First-principles data

Formula & Space group & System & Theory & Remark & Result \\
\hline
VMnGa5 & Cmmm & - & r2SCAN + spin-orbit coupling & - & spin magnetisation 0.33 T \\
In2 N1 Sr6 & Fm-3m, no. 225 & - & r2SCAN & - & electrons outside the atoms per formula unit 0.48 \\
C$_{12}$H$_{17}$OP & P2$_{1}$, no. 4 & - & r2SCAN+rVV10 & - & electron density of states mass 6.7 m_e; effective density of conduction states at 300 K 4.3e+20 per cm³; distance to the next conduction band 0.00 eV; hole mass 4.0 m_e; hole density of states mass 7.1 m_e; effective density of valence states at 300 K 4.7e+20 per cm³ \\
Nb1 S4 Sc1 & C2/m, no. 12 & negative charge carriers (e⁻) & r2SCAN + spin-orbit coupling & The undoped crystal's own electrons and holes change the coefficient by 10 μV/K or more up to 10¹⁹ per cm³ at 300 K, up to 10²⁰ at 600 K and up to 10²⁰ at 900 K, and the second set's often at heavier doping and lower temperature too. Those values hang on the gap, and on giving electrons and holes the same relaxation time. r2SCAN usually makes a gap too narrow. HSE06 gives these bands a gap of 0.32 eV & Seebeck coefficient at 900 K (doping 1e+18 per cm³) -13 μV/K; Seebeck coefficient at 900 K (doping 1e+19 per cm³) -18 μV/K; Seebeck coefficient at 900 K (doping 1e+20 per cm³) -60 μV/K; Seebeck coefficient at 900 K (doping 1e+21 per cm³) -85 μV/K \\
Ba1 Ge1 Li2 S3 Te1 & Cm, no. 8 & - & r2SCAN+rVV10 shifted to the HSE06 gap & - & refractive index at 589 nm (along b) 2.35; refractive index at 589 nm (at 18° from a) 2.38; refractive index at 589 nm (at 57° from c) 2.48 \\
Co1 Ir1 & - & (010)-oriented film, about 8 Å thick ({0001} on the underlying hexagonal axes), with Ni for the outermost Co & PBEsol+DMFT & - & largest lasting moment of a d shell in the paramagnet 0.522 μB; largest instantaneous moment of a d shell 1.556 μB; mass enhancement of the quasiparticles 1.511 \\
Ga1 N2 Zr3 & P6$_{3}$/mmc, no. 194 & - & r2SCAN & - & superconducting gap 0.68 meV; gap spread 38 %; London penetration depth 83 nm; coherence length 63 nm; Sommerfeld coefficient with phonon enhancement 11 mJ/(K² mol of formula units); states of both spins at Fermi level 0.48 per eV per atom \\
Au4 Sc3 & I4/mmm, no. 139 & - & BLYP & - & density of states within about 0.2 eV of the Fermi level 0.922 states/eV per atom \\
Co2 Ge3 La2 Si3 & Pmm2, no. 25 & 1 + 1 superlattice & PET-OMat-S (machine-learned potential) & - & shear modulus (Hill average) 57.11 GPa; Young's modulus (Hill average) 144.3 GPa; Poisson's ratio (Hill average) 0.264; longitudinal speed of sound in a polycrystal 5.243 km/s; transverse speed of sound in a polycrystal 2.971 km/s; elastic Debye temperature 375.9 K \\
Pd3 Se8 Ta2 & Pbam, no. 55 & antisite palladium on the tantalum sublattice ($\mathrm{Pd_{Ta}}$) & r2SCAN with HSE06 band edges & - & zero phonon line (electron capture at charge +1) 0.71 eV; relaxation energy (electron capture at charge +1) 0.08 eV; emission peak if radiative (electron capture at charge +1) 0.63 eV; emission width at 300 K (electron capture at charge +1) 0.15 eV \\
TbMn2 & Cmcm & - & r2SCAN & - & net moment without 4f moments 0.02 μB per formula unit; magnetisation without 4f moments 0.004 T; spin polarisation at Fermi level percent without 4f moments 11 \\
CsNaVSe3 & Cmcm & - & r2SCAN+rVV10 & - & effective density of valence states at 300 K 5.1e+20 per cm³; distance to the next valence band of its spin 0.00 eV; distance to the valence top of the other spin 0.22 eV \\